rhombohedral ordered Zr0.25Ti0.75S2 (R-3m) was studied in r2SCAN+D3(BJ), where its volume equals 21 Å³/atom.
tetragonal KLa2PtO5 (P4/mbm) was studied in r²SCAN, where its volume equals 16 Å³/atom.